We ran MS0 on CaPt2Y (P4/mmm, tetragonal) (uniaxial strain ε = +0.75% along [001]) and found that its calculated E_gap is 0.00 eV. When GeN3Sc4 (P6_3/mmc, hexagonal) is calculated with DFT (r2SCAN), the germanium electric field gradient (Vzz) is -23.6 ×10²¹ V/m², the Ge quadrupolar asymmetry parameter ηQ is 0.00, the magnitude of e²qQ/h at the Ge site is 112 MHz and the highest NQR transition frequency for Ge is 18.6 MHz. When AlN3Zr4 (P6_3/mmc, hexagonal) is calculated with DFT (PBEsol), the total magnetic moment per atom is 0.00 μB per atom. We ran r²SCAN+rVV10 on MoO4Zn (C2/c, monoclinic) and found that its in-plane effective electron mass m*e,∥ is 3.4 m₀, its electron effective mass mn* (density of states) is 4.2 m₀, its conduction band effective density of states Nc at room temperature is 2.1e+20 per cm³, its energy separation between the two lowest conduction bands is 0.37 eV, its mh* is 1.7 m₀ and its in-plane effective mass of holes is 1.3 m₀. We ran DFT (r2SCAN) on Ni2W (Immm, orthorhombic) and found that its rms electron velocity at the Fermi level is 4.71 10⁵ m/s, its plasma frequency ωp along a is 6.99 eV, its ωp,b is 4.75 eV and its c-axis plasma energy ħω_p is 3.70 eV. We ran r²SCAN+U+rVV10 on Cl6Mn2V (C2/m, monoclinic) and found that its hole effective mass along the b axis is 3.4 m₀ and its hole mass 21° off [101] is 29 m₀. We ran r²SCAN with HSE06's shift on Si-Zr-O-N glass (cation ratio Si:Zr = 79:21, N/(N+O) = 0.71) (remark: a learned potential made the glass) and found that its calculated optical band gap (Tauc) is 3.69 eV and its n at 633 nm is 2.078. We ran r²SCAN+U on CuLa2MnO6 (C2/m, monoclinic) and found that its lanthanum electric field gradient (Vzz) is -8.14 ×10²¹ V/m², its La quadrupolar asymmetry parameter ηQ is 0.91, its magnitude of e²qQ/h at the La site is 40.5 MHz, its highest NQR transition frequency for La is 7.91 MHz, its copper electric field gradient (Vzz) is -21.2 ×10²¹ V/m² and its Cu quadrupolar asymmetry parameter ηQ is 0.05.